Calculated properties

## (110) orthorhombic beryllium silicon nitride surface (Pna2$_{1}$), top layer BeN, then BeN and SiN
r2SCAN results
out-of-plane displacement of outer nitrogen atoms (positive away from the slab centre): 0.09 Å
out-of-plane displacement of outer beryllium atoms (positive away from the slab centre): -0.18 Å

## BaCu$_{2}$Ga$_{2}$Al (Cmcm)
r2SCAN results
ε″ (interband, 0.5 eV): 35
ε″ (interband, 0.75 eV): 21
ε″ (interband, 1 eV): 30
ε″ (interband, 1.25 eV): 39
ε″ (interband, 1.5 eV): 32
ε″ (interband, 2 eV): 26